Calculated properties

Calculations on Li2AcRhH8 (space group P-3m1) with r2SCAN yield a field gradient Vzz (Li) of 0.033 ×10²¹ V/m², a field gradient's asymmetry (Li) of 0.00, a quadrupole coupling size (Li) of 0.032 MHz, a highest NQR line (Li) of 0.016 MHz, a field gradient Vzz (Ac) of -27.2 ×10²¹ V/m² and a field gradient's asymmetry (Ac) of 0.00.
Calculations on the (10-2) C11H11NO5Zn surface (space group #2) (terminated by H (out of COH2) over CH2 (out of C5H3), a half layer of H, O (out of O2H), a half layer of H, OH (out of O2H), a half layer of H, N, C4H (out of C5H3), C, ZnCH, O, 3 C, COH (out of COH2) and H) with r2SCAN+rVV10 yield a tensile surface stress averaged over directions of 0.0 N/m.
Calculations on Ba2YInTe5 (space group Cmc21) with r2SCAN+rVV10 shifted to the HSE06 gap yield a refractive index at 589 nm (along a) of 3.19, a refractive index at 589 nm (along b) of 2.93 and a refractive index at 589 nm (along c) of 3.23.
Calculations on the β-Ga1.75Al0.25O3/β-Ga2O3 heterojunction (substrate: β-In0.25Ga1.75O3(−201)) with a dielectric-dependent hybrid + SOC (remark: this method failed a lab check: barrier for holes) yield a hole barrier from the first layer into the second of 0.002 eV.
Calculations on the (101) SrRuGa surface (space group #129) (thickness t = 11.3 Å) with HSEsol yield a work function of 3.83 eV.
Calculations on C6H12N2O8S3Zn (space group #4) with r2SCAN+rVV10 yield a bulk modulus of 23 GPa.
Calculations on ordered Cd0.75Zn0.25Te (space group #38) (under uniaxial strain of -3% in the [100] direction) with PBEsol yield an energy relative to the unstrained cell of 4.193 meV/atom and a uniaxial stress, positive in tension of -1.382 GPa.
With r2SCAN, we obtain for RuRhPt2 (space group #99) a volume of 14.4 Å³/atom.